DFT results

Au4CuIn (space group Cmmm, orthorhombic) / DFT-HSE06 / volume of the unit cell: 208.0 Å³ / number of atoms in the cell: 12
Mg3LuAl2N3O3 (space group C2/m, monoclinic) / r2SCAN+D3(BJ) / volume of the unit cell (Z = 2): 232.9 Å³
chalcopyrite CuGaSe2 / PET-OMAD-S (machine-learned potential) / volume of the unit cell: 343.7 Å³ / number of atoms in the cell: 16
YScO3 (space group Pnma, orthorhombic) / DFT-r2SCAN / volume of the unit cell: 245.0 Å³ / number of formula units Z: 4
ZrBrCl (space group P4/nmm, tetragonal) / DFT (LDA) / volume of the unit cell (6 atoms): 127.9 Å³
NaHO (space group Cmc2_1, orthorhombic) / DFT-PBEsol / volume of the unit cell: 116.5 Å³ / number of atoms in the cell: 12
In4GaAlP6 (space group P3m1, trigonal) / DFT-r2SCAN / volume of the unit cell (12 atoms): 287.1 Å³ / volume per atom: 23.92 Å³
ZrPbTeSe6 (space group Cm) / MACE-MPA-0 (machine-learned potential) / volume of the unit cell (18 atoms): 536.3 Å³ / volume per atom: 29.79 Å³
CsBr2 (space group C2/m) / SG4 / volume of the unit cell: 556.0 Å³ / number of atoms in the cell: 12
A15 Nb3Rh / OFR2 / volume of the unit cell (Z = 2): 134.0 Å³
MgGeN2 (space group P3m1, trigonal) / DFT (LDA) / volume of the unit cell (Z = 1): 46.59 Å³
Ga2PAs (space group P3m1, trigonal) / DFT (LDA) / volume of the unit cell: 83.67 Å³ / number of atoms in the cell: 4
Mg2P2Se6 (space group R-3, rhombohedral) / HSEsol / volume of the unit cell (hexagonal axes): 727.5 Å³ / number of formula units Z: 3
Cu2PbO2 (space group C2/c, monoclinic) / SevenNet-l3i5 (machine-learned potential) / volume of the unit cell: 315.1 Å³ / number of atoms in the cell: 20
Sb6WO12 (space group R-3) / MACE-MPA-0 (machine-learned potential) / volume of the unit cell (hexagonal axes, 57 atoms): 1000 Å³
MnAg3 (space group I4/mmm, tetragonal) / MACE-MPA-0 (machine-learned potential) (remark: not the ground state) / volume of the unit cell: 278.0 Å³ / number of atoms in the cell: 16 / volume per atom: 17.37 Å³
La3Sc2Ga3O12 garnet / DFT-r2SCAN / volume of the unit cell (160 atoms): 2128 Å³ / volume per atom: 13.30 Å³
Ba4Pd4TeSe3 (space group Imm2) / SevenNet-0 (machine-learned potential) / volume of the unit cell: 664.6 Å³ / number of formula units Z: 2
ST12 Si / DFT (LDA) / volume of the unit cell (12 atoms): 210.2 Å³
AlGaSb2 (space group P-4m2) / DFT-PBEsol / volume of the unit cell: 115.8 Å³ / number of formula units Z: 1 / volume per atom: 28.95 Å³
DyRhGe2 (space group Immm, orthorhombic) / DFT-r2SCAN / volume of the unit cell (Z = 8): 598.7 Å³
FeIn2Se4 (space group I-4) / r2SCAN+rVV10 / volume of the unit cell (Z = 2): 377.6 Å³
La3Zr2N4 (space group P-3m1, trigonal) / OFR2 / volume of the unit cell (9 atoms): 152.6 Å³ / volume per atom: 16.96 Å³
Au3Ag3In2 (space group P-6m2, hexagonal) / DFT-PBEsol / volume of the unit cell: 142.9 Å³ / number of atoms in the cell: 8